PBEsol+DMFT gives YNi2C2 (Fddd) a maximum long-time d-shell magnetic moment in the paramagnetic phase of 0.057 μB, a max. d-shell μ_inst of 1.109 μB and a quasiparticle mass enhancement of 1.120.
r2SCAN meta-GGA predicts that a (001)-oriented CaIr2Si2 surface (I4/mmm) (terminated by half a plane of Ca over Si) has an E_surf of 1.37 J/m².
HSE06 hybrid DFT gives AgBi3O6 (P21/c) a theoretical energy gap of 2.24 eV.
r2SCAN meta-GGA predicts that Y3ScSi2C (Immm) has an optical reflectivity R at 450 nm of 42 %, an optical reflectivity R at 550 nm of 47 %, an optical reflectivity R at 633 nm of 49 % and an optical reflectivity R at 650 nm of 48 %.
r2SCAN+U predicts that Ca3Mn2Si4O14 (C2/c) has a single-axis rms displacement u_rms (Ca, 298 K) of 0.097 Å, a single-axis rms displacement u_rms (Mn, 298 K) of 0.071 Å, a single-axis rms displacement u_rms (Si, 298 K) of 0.071 Å and a single-axis rms displacement u_rms (O, 298 K) of 0.091 Å.
r2SCAN meta-GGA gives Pb2O(SO4) (C2/m) a C11 of 94.1 GPa, a C12 of 34.5 GPa, a C13 of 27.1 GPa, a C22 of 80.5 GPa, a C23 of 20.2 GPa and a C33 of 73.3 GPa.
r2SCAN meta-GGA gives LiCaRuF6 (P-31c) a magnetization of 0.10 T.
r2SCAN meta-GGA predicts that BiP3O9 (P21/c) (at 600 K) has an a-axis lattice thermal conductivity of a single 100 nm grain of 0.89 W m⁻¹ K⁻¹, a κL along b in a single 100 nm grain of 1.2 W m⁻¹ K⁻¹ and a κL along c in a single 100 nm grain of 0.88 W m⁻¹ K⁻¹.
r2SCAN meta-GGA predicts that GdRuO4 (P-1) has an E_form of -2.25 eV/atom.
r2SCAN meta-GGA predicts that ScRh3Zn2 (P-3m1) has a CIE L* of 76, a color coordinate a* of 5, a colour coordinate b* of 3 and a colour coordinate C* (CIELAB) of 6.
r2SCAN meta-GGA gives a (101)-oriented CaIrAl surface (Pnma) an E_surf of 0.94 J/m².
BEEF-vdW gives ThCuSbO (P4/nmm) a reflectivity at 589 nm of 49.80 %, a refractive index at 589 nm of 4.280, a k at 589 nm of 2.494, a refractive index at 193 nm of 1.845 and a k at 193 nm of 1.962.
r2SCAN+rVV10 predicts that NpCCl (C2/m) has a net magnetization of 0.00 μB per atom.
r2SCAN meta-GGA predicts that NiPtCuZn (F-43m) has a CIE L* of 82, a color coordinate a* of -2, a colour coordinate b* of 4 and a colour coordinate C* (CIELAB) of 4.
r2SCAN meta-GGA gives Sr2Al2Ge2P (C2/m) an average interband ε₂ between 800 and 2500 nm of 8.0.
optB88-vdW gives the (111) surface of IrRh3 (Pm-3m) (4.4 Å film) (remark: doubtful: it includes the strain energy of another functional's geometry) an E_surf of 2.32 J/m².